Calculated properties

[TM] Pd6BC in P312: unit cell volume (Z = 1) = 103.6 Å³, volume per atom = 12.95 Å³
[MACE-MPA-0 (machine-learned potential)] Ca2Co3Zn in R-3m: unit cell volume (hexagonal axes) = 297.5 Å³, number of formula units Z = 3, volume per atom = 16.53 Å³
[r2SCAN meta-GGA] K2HgSnS4 in C2: unit cell volume (16 atoms) = 447.9 Å³
[r2SCAN+rVV10] C14H16N2O5S in P-1, no. 2: unit cell volume = 713.6 Å³, number of atoms in the cell = 76
[HSE06 hybrid DFT] Ru2Pd4NiPtGe4 in I-42m, no. 121: unit cell volume (24 atoms) = 361.2 Å³
[PET-OMAD-S (machine-learned potential)] ordered Sn0.2Si0.3Ge0.5 in Imm2, no. 44: unit cell volume (20 atoms) = 476.9 Å³, volume per atom = 23.84 Å³
[PET-MAD-S 1.6 (machine-learned potential)] GaAlBN3 in P3m1, no. 156: unit cell volume (Z = 1) = 55.42 Å³, volume per atom = 9.236 Å³
[r2SCAN+U+rVV10] BaYbCo4O7 in Cc: unit cell volume (52 atoms) = 690.6 Å³, volume per atom = 13.28 Å³
[PET-OMAD-S+D3(BJ) (machine-learned potential)] BaPbZr2O6 in Amm2: unit cell volume (20 atoms) = 285.1 Å³
[r2SCAN meta-GGA] Cs2Na2Mg4Sb3As in I4mm, no. 107: unit cell volume = 799.7 Å³, number of formula units Z = 2, volume per atom = 33.32 Å³
[DFT-LDA] ordered PbTe0.5Se0.5 in P4/mmm, no. 123: unit cell volume = 122.4 Å³, number of atoms in the cell = 4, volume per atom = 30.59 Å³
[PET-OMat-S+D3(BJ) (machine-learned potential)] CsRb2TlCl4 in I4/mmm, no. 139: unit cell volume (16 atoms) = 587.8 Å³
[DFT (PBEsol)] Rh3Co5 in I-4m2, no. 119: unit cell volume (16 atoms) = 187.0 Å³
[DFT (PBEsol)] Au2O3 in Fdd2: unit cell volume = 524.6 Å³, number of formula units Z = 8
[DFT-LDA] ZnSnS2 in P4mm, no. 99: unit cell volume = 334.5 Å³, number of formula units Z = 4
[PET-OMAD-S (machine-learned potential)] Mg3RuPd2Ge3 in P-62m, no. 189: unit cell volume (Z = 1) = 142.0 Å³, volume per atom = 15.77 Å³
[MACE-MPA-0 (machine-learned potential)] Mg3ZnV2O8 in R-3m: unit cell volume (hexagonal axes) = 457.9 Å³, number of atoms in the cell = 42, volume per atom = 10.90 Å³
[DFT (PBEsol)] Ca2NiAuN in P4/mmm, no. 123: unit cell volume (Z = 1) = 87.30 Å³, volume per atom = 17.46 Å³
[DFT (PBEsol)] ScVTa2O8 in Imm2, no. 44: unit cell volume = 273.5 Å³, number of atoms in the cell = 24
[r2SCAN meta-GGA] LuAg2 in I4/mmm, no. 139: unit cell volume = 120.4 Å³, number of atoms in the cell = 6, volume per atom = 20.06 Å³
[r2SCAN+SOC] beta-lead dioxide: unit cell volume (Z = 2) = 85.59 Å³, volume per atom = 14.26 Å³
[DFT (PBEsol)] CsAgF3 in I4/mcm: unit cell volume = 345.6 Å³, number of formula units Z = 4
[DFT (PBEsol)] MgZnSeTe in Pmm2, no. 25: unit cell volume (4 atoms) = 108.9 Å³
[DFT (PBEsol)] HfZrV2Si2Ge2 in Pmm2, no. 25: unit cell volume (16 atoms) = 254.1 Å³, volume per atom = 15.88 Å³